Ti5Mo4Fe (P4/mmm) | DFT (PBEsol) | unit-cell volume 147.5 Å³ | number of formula units Z 1 | volume per atom 14.75 Å³
NbV3O10 (I4/mmm) | r²SCAN+rVV10 | unit-cell volume 1370 Å³ | number of atoms in the cell 112 | volume per atom 12.23 Å³
AlSb (P42/mnm) | HSE06 hybrid DFT | unit cell volume 247.1 Å³ | number of atoms in the cell 8
SnCO4 (Cc) | SevenNet-l3i5 (machine-learned potential) | unit-cell volume 306.6 Å³ | number of formula units Z 4 | volume per atom 12.77 Å³
Rh5Ag (Cmmm) | HSEsol | unit cell volume (12 atoms) 164.9 Å³
PdTeI (P42/mmc) | r²SCAN+rVV10 | unit cell volume 351.8 Å³ | number of formula units Z 4 | volume per atom 29.32 Å³
IrCu4Al5 (C2/m) | DFT-LDA | volume of the conventional unit cell (Z = 2) 272.5 Å³
C9H11NO3S (P-1) | r²SCAN+rVV10 | unit-cell volume (Z = 2) 442.5 Å³ | volume per atom 8.850 Å³
312 MAX phase Ti3GeC2 | r2SCAN meta-GGA | unit-cell volume 147.2 Å³ | number of atoms in the cell 12
Sc3HfAl8 (P3m1) | MACE-MPA-0 (machine-learned potential) | unit cell volume (Z = 1) 216.8 Å³
CeAg3Bi2 (P-3m1) | SevenNet-0 (machine-learned potential) | cell volume V 152.1 Å³ | number of atoms in the cell 6 | volume per atom 25.35 Å³
Hf6ZrTi (Amm2) | r2SCAN meta-GGA | unit cell volume (16 atoms) 350.4 Å³ | volume per atom 21.90 Å³